| Crystal | Symmetry | Theory | Result |
|---|---|---|---|
| Ni2VGa | Fm-3m, No. 225 | r2SCAN meta-GGA | volume of the conventional unit cell (Z = 4) 189.3 Å³; volume per atom 11.83 Å³ |
| hexagonal CsCdBr3 | - | SevenNet-0 (machine-learned potential) | conventional cell volume 372.2 Å³; number of atoms in the cell 10; volume per atom 37.22 Å³ |
| YFe3 | R-3m, No. 166 | r2SCAN meta-GGA | cell volume (hexagonal axes, Z = 9) 569.0 Å³ |
| AuTlH4 | Cmmm, No. 65 | rev-vdW-DF2 | volume of the conventional unit cell 159.0 Å³; number of atoms in the cell 12; volume per atom 13.25 Å³ |